{"formula": "NaFeRh2O8", "sg": "P2/c", "xc": "r2SCAN+U", "unit cell volume [Å³]": 273.1, "number of atoms in the cell": 24, "volume per atom [Å³]": 11.38}
{"formula": "orthorhombic Zr15N16", "sg": "No. 51", "xc": "r2SCAN", "unit cell volume (62 atoms) [Å³]": 768.8}